Computed values

r2SCAN+rVV10 gives LiBiI (R-3m) a net magnetic moment of 0.00 μB per formula unit.